Crystal & Space group & Functional & Result \\
\hline
Pt$_3$Ge$_2$ & P$\bar{3}$m1 & PBEsol & unit cell volume (Z = 1) 83.90 Å³ \\
wurtzite MgSe & P63mc & LDA & unit cell volume (4 atoms) 101.3 Å³; volume per atom 25.32 Å³ \\
LiEu$_3$O$_4$ & Pnma & r²SCAN & unit cell volume (Z = 4) 455.4 Å³ \\
α-Co$_2$SiO$_4$ & - & r²SCAN & unit cell volume (28 atoms) 292.3 Å³ \\